With r2SCAN+rVV10, we obtain for SbS2O8 [No. 164] a lattice strain on going from bulk to free-standing monolayer of -0.5 %, a stacking period per layer in the parent crystal of 5.92 Å and a shortest interlayer contact of 3.04 Å.